| Crystal | Symmetry | Theory | Result |
|---|---|---|---|
| orthorhombic Ga1 Si1 | Pmma, no. 51 | DFT-r2SCAN | total spin moment per formula unit 0.00 μB |
| Rb3Ag2MnCl9 | P-3m1 | r²SCAN+U+rVV10 | magnetic moment per formula unit 0.00 μB |
| tetragonal strontium tetrafluoroborate | I4/m, no. 87 | r²SCAN+rVV10 | magnetic moment per formula unit 0.00 μB |
| rhombohedral As1 Fe1 Ni2 O6 | R3, no. 146 | r²SCAN+U | total spin moment per formula unit 0.00 μB |